Calculated properties

Ga4H4S3Te (P1) | r²SCAN+D3(BJ) | volume: 20.2 Å³/atom
Ga5InP6 (Pmm2) | GFN1-xTB (tight binding) | bulk elastic modulus: 71 GPa
Ba2CaF6 (I4/mmm) | vdW-DF2 | theoretical band-gap energy: 5.99 eV
Cl8Rb6Sr (Fm-3m) | r²SCAN+rVV10 | energy separation ΔE to the next valence band: 0.00 eV
Li3PaSe4 (P2/c) | r2SCAN | effective mass of holes in the [101] direction: 0.75 m_0 | b-axis hole effective mass: 0.80 m_0 | hole effective mass along a direction 2° from [10−1]: 15 m_0
(101) CoSi surface (P21/c), spin polarisation off | r2SCAN | surface energy per unit area: 2.18 J/m2
Al4AsNP2 (Pmm2) | GFN1-xTB (tight binding) | Voigt–Reuss–Hill shear modulus: 32.68 GPa | E_VRH: 85.32 GPa | Poisson's ratio (Voigt–Reuss–Hill average): 0.306 | theoretical Vickers hardness (H_v, empirical model): 4.934 GPa | longitudinal sound velocity v_l (polycrystalline): 6.406 km s⁻¹ | shear sound speed (polycrystalline): 3.390 km s⁻¹
spinel Cr2Se4Zn, 300 K | r2SCAN | force from third-order IFCs as % of that from second-order IFCs at classical thermal displacements: 17 | four-phonon share of heat-carrying phonon scattering in per cent: 5 | coherence contribution to lattice thermal conductivity in percent: 2